Simulation summary

Crystal & Space group & System & Functional & Remark & Result \\
\hline
In3Rh2 & P-3m1 & - & DFT (LDA) & - & ΔH_f -0.4 eV per atom \\
MgO12Re2Sr4 & R-3m & - & DFT-r2SCAN & - & magnitude of C_Q(Re) 194 MHz; highest Re NQR frequency 58.2 MHz \\
Br8Ga2U & C2/m & - & DFT-HSE06 & - & calculated smallest direct band-gap energy E_g,dir 2.51 eV \\
rocksalt magnesium oxide & - & Zn hopping between interstitial positions, q=+2 & RPA+ on HSE06's orbitals & this method missed its lab check & migration energy E_m for 3D transport 0.92 eV \\
Li3SbS4 & Pmn21 & - & DFT-r2SCAN & - & E_above_hull 0.0 meV atom⁻¹; cohesive energy per atom 3.38 eV per atom; density ρ 2.56 g/cm³; DFT+SOC formation energy -0.992 eV per atom \\
magnesium aluminate spinel & - & - & r2SCAN+rVV10 & the highest of several & ν_LO(Γ) 860 1/cm \\
sinnerite (As4Cu6S9) & - & Ge_As center, 1a site at (0.26, 0.75, 1.0) & DFT-HSE06 & - & trap level E_t − E_v (0/1-) 0.04 eV; trap depth E_c − E_t (0/1-) 1.07 eV \\
In7Ag & P-6m2 & - & HSE03 & - & calculated VBM–CBM gap 0.0 eV \\